First-principles data

- Ge₄NiPtY₂Zn₂ (C222, #21): BEEF-vdW unit-cell volume 358.7 Å³, number of atoms in the cell 20
- Hf8C4N3 (C2/m): r2SCAN unit-cell volume 385.8 Å³, number of atoms in the cell 30
- ScAuSn (P63mc): r2SCAN unit-cell volume (Z = 2) 128.8 Å³
- BaGePdSi₂ (I4mm, #107): HSE06 unit-cell volume (Z = 2) 204.0 Å³
- C₆H₁₄F₂N₂O₁₀Sn₂ (P1̄, #2): r²SCAN+rVV10 unit-cell volume 336.7 Å³, number of formula units Z 1, volume per atom 9.352 Å³
- F₂Zn (Fm3̄m, #225): CHGNet 0.3.0 (machine-learned potential) unit-cell volume 133.2 Å³, number of atoms in the cell 12
- Ba₂Mn₃O₂Sb₂ (I4/mmm, #139): r2SCAN unit-cell volume (18 atoms) 394.7 Å³, volume per atom 21.93 Å³
- Mn2GeS4 (I-42m): LDA unit-cell volume (Z = 2) 274.8 Å³
- CaCoLaNbO₆ (Pc, #7): r²SCAN+U unit-cell volume (20 atoms) 248.2 Å³
- Co₂Fe₇Zr₃ (R3̄m, #166): r2SCAN unit-cell volume (hexagonal axes, 36 atoms) 508.7 Å³, volume per atom 14.13 Å³
- Al₈Ir (I4/mmm, #139): HISS unit-cell volume 273.7 Å³, number of atoms in the cell 18
- HfO₄Sn (Cmmm, #65): PET-OMat-S (machine-learned potential) unit-cell volume 152.2 Å³, number of formula units Z 2
- AlSbTeZn (R3m, #160): HSE06+D3 unit-cell volume (hexagonal axes, 12 atoms) 334.1 Å³
- AgAsI₆Li₂ (R3̄, #148): HSE06 unit-cell volume (hexagonal axes, 30 atoms) 963.0 Å³
- AgRb₂S₄V (Fddd, #70): r²SCANh unit-cell volume (Z = 8) 1830 Å³
- Nb₃S₃SeTe₂ (Cm, #8): rVV10 unit-cell volume (Z = 2) 421.5 Å³, volume per atom 23.42 Å³